Calculations on Nb2TiZr3N6 (space group C2/m, No. 12) with HSE06 yield a unit-cell volume of 264.7 Å³ and a number of formula units Z of 2.
Calculations on Rh3Fe (space group P63/mmc, No. 194) with MACE-MPA-0 (machine-learned potential) (remark: not the ground state) yield a unit cell volume of 110.2 Å³, a number of formula units Z of 2 and a volume per atom of 13.77 Å³.